First-principles data

## nickel
DFT-PBEsol results
unit-cell volume: 41.55 Å³
number of atoms in the cell: 4
volume per atom: 10.39 Å³